First-principles data

We ran r²SCAN with spin–orbit coupling on tetragonal Zr3Ni4Bi2Sb2 (I-42m) (remark: The undoped crystal's own electrons and holes change the coefficient by 10 μV/K or more up to 10¹⁸ per cm³ at 600 K and up to 10¹⁹ at 900 K, and the second set's often at heavier doping and lower temperature too. Those values, of which some even have their sign reversed, hang on the gap, and on giving electrons and holes the same relaxation time. HSE06 gives these bands a gap of 0.59 eV) and found that its thermoelectric power of the undoped crystal at room temperature is 116 μV K⁻¹, its thermoelectric power of the undoped crystal at 600 K is -6 μV K⁻¹ and its thermoelectric power of the undoped crystal at 900 K is -83 μV K⁻¹.

We ran r²SCAN with HSE06 band edges on a substitutional N impurity at the O site in monoclinic dipotassium tetrathionate (KS2O3) (Cc) (4a (0.12, 0.06, 0.44)) and found that its ε(+/0) − Ev is 1.34 eV, its Ec − ε(+/0) is 3.78 eV, its ε(0/-) − Ev is 2.15 eV and its Ec − ε(0/-) is 2.96 eV.

When hexagonal Ti4ZnGeC2 (P-6m2) is calculated with r²SCAN, the ρλ product along the least favorable axis is 61.3 ×10⁻¹⁶ Ω m².

When orthorhombic Sr2BiSb2 (Immm) is calculated with TM, the average DOS within approximately ±0.2 eV of the Fermi level is 0.404 states/eV per atom.

When monoclinic Sr3Pd4Si2 (C2/m) is calculated with r²SCAN, the shortest Pd–Si distance is 2.49 angstrom and the shortest Sr–Pd distance is 3.13 angstrom.

We ran PET-OMAD-S+D3(BJ) (machine-learned potential) on orthorhombic sodium tetrathioarsenate (Na3AsS4) (Pmn21) and found that its lowest zone-center optical phonon frequency (negative if imaginary) is 27.70 cm⁻¹.

When TiNb2V2N5 (P3m1) is calculated with GGA-PBEsol, the E_form is -1.35 eV atom⁻¹.

When Cs3SrCr2Br9 (P-3m1) is calculated with r²SCAN+U+rVV10, the strontium 4d density of states at the Fermi energy per eV per strontium atom is 0.014, the chromium 3d density of states at the Fermi energy per eV per chromium atom is 0.39 and the bromine 4p density of states at the Fermi energy per eV per bromine atom is 0.028.

We ran r²SCAN on monoclinic Ca8Ag2Ga (C2/m) and found that its cell volume per atom is 32.0 Å³ per atom.

When tetragonal MgGa3 (I4/mmm) is calculated with r²SCAN, the elastic shear modulus is 16.6 GPa, the tensile modulus is 45.5 GPa, the Poisson's ratio is 0.37, the mass density is 5.43 g/cc, the hydrostatic bulk modulus is 57.7 GPa and the Ranganathan–Ostoja-Starzewski anisotropy index is 0.14.

When the NiB(110) [Cmcm]/AlInN2(100) [Pmc21] [wurtzite (11-20)] interface, lattice match 2 is calculated with r²SCAN+rVV10, the shortest interatomic distance across the interface is 1.96 angstrom and the interface dipole (ID) is 0.792 eV.

When orthorhombic LaYOs2Ge2Si4 (Amm2) is calculated with GAM, the cell volume per atom is 17.4 Å³ per atom.